Simulation summary

| Formula | Theory | Volume of the conventional unit cell [Å³] | Number of formula units Z |
|---|---|---|---|
| bixbyite-type ferric oxide | r2SCAN+U | 836.0 | 16 |